DFT results

Cd4TeSe3 [P-43m], hole transport; HSE06+SOC; Seebeck coefficient (1e+18 cm⁻³ doping, 900 K): 651 uV/K; Seebeck coefficient (1e+19 cm⁻³ doping, 900 K): 454 uV/K; Seebeck coefficient (1e+20 cm⁻³ doping, 900 K): 263 uV/K; Seebeck coefficient (1e+21 cm⁻³ doping, 900 K): 113 uV/K
GaGeO3 [P-31m]; r2SCAN; V/N: 12.6 Å3/atom
Cs2CaClI3 [Immm], (0 1 0) face, 9.1 Å film; PBEsol; surface energy per unit area: 0.14 J m-2
Ba2Pd6GeB [R-3m]; r2SCAN; DOS at the Fermi level: 0.53 per eV per atom
Sr2YCu2AlO7 [Ima2]; r²SCAN+U; EFG V_zz (Sr): 2.93 ×10²¹ V/m²; (V_xx − V_yy)/V_zz at the Sr site: 0.52; modulus of the strontium nuclear quadrupole coupling e²Qq/h: 21.6 MHz; highest pure quadrupole resonance frequency of strontium: 3.52 MHz; EFG V_zz (Y): -3.13 ×10²¹ V/m²; (V_xx − V_yy)/V_zz at the Y site: 0.10
CuBe2GaSe4 [I-42m]; r2SCAN; root-mean-square displacement of selenium along the c axis at 298 K: 0.084 angstrom; rms displacement of Se perpendicular to c at 298 K: 0.083 angstrom
Au4CuGaAs [P4/mmm]; HSE06 (remark: doubtful: it relaxed to a cell whose proportions differ from the given one's by over 8%); frequency of the lowest Γ-point optical mode (negative values denote imaginary frequencies): 32.31 cm⁻¹
Hf6VAs2 [P-62m], (10-10) face, 6.4 Å film; PET-MAD-S 1.6 (machine-learned potential); surface energy per unit area: 1.74 J m-2
ThHf2Fe9 [R3m]; r2SCAN; shear modulus: 63 GPa; Young's modulus: 162 GPa
Ti2AgCu3 [P3m1], (11-20) face, 8.1 Å film; vdW-DF2 (remark: doubtful: it includes the strain energy of another functional's geometry); surface energy per unit area: 0.84 J m-2
P6_3/mmc Ti2GaC (0001)/P4_12_12 TeO2 (100) stack; r²SCAN+rVV10; d_min (film–substrate): 1.93 angstrom; interface dipole Δ: -0.20 eV
LaAg9Zn3 [C2/m]; r2SCAN; maximum ρλ over the transport axes: 15.9 ×10⁻¹⁶ Ω m²